Computed values

FePt2Ni [Pmmm] was studied in PET-OMat-S (machine-learned potential), where its unit cell volume equals 52.66 Å³ and its number of formula units Z equals 1.

wolframite-type ScTaO4 was studied in PBE, where its cell volume (12 atoms) equals 141.7 Å³.

Within r2SCAN, Y2RuPd3Si4 [P-4m2] is found to have a unit-cell volume of 167.2 Å³ and a number of formula units Z of 1.

TaW3Mo2 [Amm2] was studied in PBEsol, where its cell volume equals 190.2 Å³ and its number of formula units Z equals 2.

Pb2SeTe [P-6m2] was studied in HSE06, where its unit cell volume equals 474.7 Å³ and its number of formula units Z equals 3.

Ga3AlN4 [C2/m] was studied in r2SCAN, where its cell volume V equals 292.2 Å³ and its number of atoms in the cell equals 32.

Within HSE12s, Ta7Pt6 [R-3m] is found to have a cell volume (hexagonal axes) of 646.5 Å³, a number of atoms in the cell of 39 and a volume per atom of 16.58 Å³.

Within r2SCAN+U, Cs2NaCeBr6 [Fm-3m] is found to have a volume of the conventional unit cell (40 atoms) of 1540 Å³ and a volume per atom of 38.50 Å³.

Rb6Ba14P6SI14 [P-3] was studied in r2SCAN, where its unit cell volume (41 atoms) equals 1797 Å³ and its volume per atom equals 43.82 Å³.

HfTaZrSi6 [P2] was studied in r2SCAN, where its unit cell volume equals 140.3 Å³ and its number of atoms in the cell equals 9.

BaBi2B2O7 [R32] was studied in MACE-MPA-0+D3(BJ) (machine-learned potential), where its unit cell volume (hexagonal axes) equals 528.9 Å³, its number of formula units Z equals 3 and its volume per atom equals 14.69 Å³.

Within HSE06+D3, VPO5 [P4/nmm] is found to have a conventional cell volume of 164.6 Å³ and a number of atoms in the cell of 14.

Hf2NbC2 [R-3m] was studied in HSEsol, where its cell volume V (hexagonal axes, Z = 3) equals 208.9 Å³.

Within r2SCAN+D3(BJ)-ATM, Li4IrO4 [I4/m] (remark: not the ground state) is found to have a conventional cell volume (18 atoms) of 184.1 Å³.

Within revPBE, Nb is found to have a volume of the conventional unit cell (2 atoms) of 36.82 Å³.

Within r2SCAN, NaMnS2 [C2/m] is found to have a conventional cell volume of 149.4 Å³ and a number of formula units Z of 2.

NdCo2As2 [I4/mmm] was studied in r2SCAN, where its conventional cell volume (Z = 2) equals 165.1 Å³.

Within PBE, InAl2As3 [P3m1] is found to have a conventional cell volume of 152.6 Å³ and a number of formula units Z of 1.

Within r2SCAN, LiAgAl2 [Fm-3m] is found to have a cell volume of 247.7 Å³ and a number of formula units Z of 4.

Within PBE, spinel HgCr2S4 is found to have a cell volume of 1102 Å³ and a number of formula units Z of 8.

In2GaAlSe6 [R3] was studied in PBEsol, where its unit cell volume (hexagonal axes) equals 692.2 Å³ and its number of atoms in the cell equals 30.

Within PET-OMat-S (machine-learned potential), InGaNAs [Pmc21] is found to have a volume of the unit cell of 155.1 Å³ and a number of formula units Z of 2.

LaAu3O4 [Pm-3n] was studied in AM05, where its unit-cell volume (Z = 2) equals 230.5 Å³.

In5AlP4As2 [P3m1] was studied in SevenNet-l3i5 (machine-learned potential), where its volume of the unit cell (12 atoms) equals 317.8 Å³.